Simulation summary

## P2S3 [Pnma]
rev-vdW-DF2 results
cell volume (Z = 4): 399.6 Å³

## Ti5V2 [R-3m]
OFR2 results
cell volume (hexagonal axes, 21 atoms): 334.7 Å³

## Cu9Ag2AlNi3 [Cm]
PBEsol results
cell volume: 361.9 Å³
number of formula units Z: 2

## NiPS4 [P-1]
r2SCAN+rVV10 results
cell volume: 289.4 Å³
number of formula units Z: 2
volume per atom: 24.12 Å³

## Co2CdP2 [I4/mmm]
LDA results
cell volume: 127.3 Å³
number of atoms in the cell: 10

## Sn2AsBr [Pmn21]
rev-vdW-DF2 results
cell volume (Z = 2): 235.2 Å³

## AgNO2 [Imm2]
PET-OMAD-S+D3(BJ) (machine-learned potential) results
cell volume: 100.2 Å³
number of atoms in the cell: 8

## Nb2BC [Cmcm]
r2SCAN+rVV10 results
cell volume: 183.4 Å³
number of formula units Z: 4
volume per atom: 11.46 Å³

## AlAgSiTe4 [Pc]
r2SCAN results
cell volume (14 atoms): 445.8 Å³
volume per atom: 31.84 Å³

## Cd2Rh3Sb [P-3m1]
HSE06 results
cell volume (Z = 1): 97.43 Å³

## SnMg2Cs3Cl9 [P-3m1]
r2SCAN+rVV10 results
cell volume (15 atoms): 421.1 Å³

## Ni3Mo2CoGeSi5 [P4mm]
r2SCAN results
cell volume (Z = 1): 151.3 Å³

## Zn2As2O7 [C2/m]
vdW-DF2 results
cell volume (22 atoms): 288.5 Å³

## NaGe2N3 [Cmc21]
r2SCAN results
cell volume (24 atoms): 292.3 Å³
volume per atom: 12.18 Å³

## Al3BN2Sb2 [P3m1]
PBEsol results
cell volume: 128.2 Å³
number of atoms in the cell: 8

## InZn2YMg [F222]
r2SCAN results
cell volume (Z = 4): 415.9 Å³